Calculated properties

| formula | symmetry | case | method | remark | result |
|---|---|---|---|---|---|
| Cd$_3$MgS$_4$ | No. 160 | -4.5% biaxial (10$\bar{1}$0) strain at constant perpendicular cell length | HISS | - | softest optical mode frequency at q = 0 (negative if unstable) 29.40 cm⁻¹ |
| V6Mo3ZnSn2 | Immm | - | GGA-PBEsol | - | softest optical mode frequency at q = 0 (negative if unstable) 49.60 cm⁻¹ |
| F$_3$Li$_2$Rb | No. 71 | - | SevenNet-l3i5 (machine-learned potential) | - | softest optical mode frequency at q = 0 (negative if unstable) 85.47 cm⁻¹ |
| CsF$_6$GeLi | No. 149 | under biaxial strain of +1.5% in the (0001) plane | HISS | - | softest optical mode frequency at q = 0 (negative if unstable) 46.75 cm⁻¹ |
| Ni$_4$S$_3$Te | No. 6 | +0.75% uniaxial deformation along [100] | rVV10 | - | softest optical mode frequency at q = 0 (negative if unstable) 70.43 cm⁻¹ |
| zinc blende mercury selenide | No. 216 | under biaxial strain of -2% in the (110) plane | BEEF-vdW | - | softest optical mode frequency at q = 0 (negative if unstable) 109.0 cm⁻¹ |
| AuSn$_3$Sr | No. 107 | - | PET-OMAD-S (machine-learned potential) | - | softest optical mode frequency at q = 0 (negative if unstable) 29.94 cm⁻¹ |
| AlF$_6$La | No. 225 | - | PET-MAD-S 1.6 (machine-learned potential) | - | softest optical mode frequency at q = 0 (negative if unstable) -49.33 cm⁻¹ |
| Cd$_3$STe$_4$Zn$_2$ | No. 8 | - | Stillinger-Weber (force field) | - | softest optical mode frequency at q = 0 (negative if unstable) 57.53 cm⁻¹ |
| AlCo$_2$Mn | No. 225 | under biaxial strain of +0.8% in the (001) plane | r2SCAN meta-GGA | - | softest optical mode frequency at q = 0 (negative if unstable) 240.6 cm⁻¹ |
| wurtzite-derived Mg$_2$N$_3$P | - | -1% uniaxial deformation along [001] | r2SCAN meta-GGA | - | softest optical mode frequency at q = 0 (negative if unstable) 245.1 cm⁻¹; ⟨ε$_∞$⟩ 3.967; direction-averaged n(0) 1.992 |
| Heusler MnCo2Si | Fm-3m | +1% biaxial strain in the (001) plane, other dimensions held | GGA-PBEsol | - | softest optical mode frequency at q = 0 (negative if unstable) 252.0 cm⁻¹ |
| Zr6WSb2 | P-62m | - | HSE06 hybrid DFT | - | softest optical mode frequency at q = 0 (negative if unstable) 59.19 cm⁻¹ |
| Ba$_3$MoO$_6$ | No. 12 | - | HSE06 hybrid DFT | - | softest optical mode frequency at q = 0 (negative if unstable) 61.94 cm⁻¹ |
| AlCsSe$_3$ | No. 9 | under biaxial strain of -0.8% in the (001) plane | GGA-PBEsol | - | softest optical mode frequency at q = 0 (negative if unstable) 22.09 cm⁻¹ |
| CsIn$_2$Rb$_3$Te$_4$Tl$_2$ | No. 6 | - | GGA-PBEsol | - | softest optical mode frequency at q = 0 (negative if unstable) 20.88 cm⁻¹ |
| ZrNbRu | I4mm | - | PET-MAD-S 1.6 (machine-learned potential) | - | softest optical mode frequency at q = 0 (negative if unstable) 161.4 cm⁻¹ |
| LiNbOsPb | F-43m | on the lattice of LiNbOsSn | r2SCAN meta-GGA | - | softest optical mode frequency at q = 0 (negative if unstable) 161.2 cm⁻¹; ⟨ε$_∞$⟩ 23.86; direction-averaged n(0) 4.885; signed birefringence (n$_ε$ − n$_ω$) 0.000 |
| AgAuIn$_2$S$_4$ | No. 17 | - | PET-OMat-S+D3(BJ) (machine-learned potential) | - | softest optical mode frequency at q = 0 (negative if unstable) -29.41 cm⁻¹ |
| AlNiZr | No. 194 | - | GGA-PBEsol | - | softest optical mode frequency at q = 0 (negative if unstable) 116.8 cm⁻¹; 300 K lattice-scattering resistivity in the basal plane 38.70 μΩ cm; phonon-limited resistivity along the c axis at 300 K 22.10 μΩ cm; electron-phonon coupling parameter 0.481; electron mean free path at 300 K 4.790 nm |
| RuSi$_2$V$_5$ | No. 115 | - | PET-OMAD-S (machine-learned potential) | - | softest optical mode frequency at q = 0 (negative if unstable) 180.2 cm⁻¹ |
| GeMgN$_2$O$_8$ | No. 12 | - | MACE-MPA-0+D3(BJ) (machine-learned potential) | doubtful: it relaxed to a cell whose proportions differ from the given one's by over 8% | softest optical mode frequency at q = 0 (negative if unstable) -458.9 cm⁻¹ |
| HfSe$_6$Sn$_2$ | No. 12 | - | r2SCAN+D3(BJ) | - | softest optical mode frequency at q = 0 (negative if unstable) 28.53 cm⁻¹ |
| Y2IrSi | Amm2 | +2% uniaxial strain along [001] | r2SCAN meta-GGA | - | softest optical mode frequency at q = 0 (negative if unstable) 93.18 cm⁻¹ |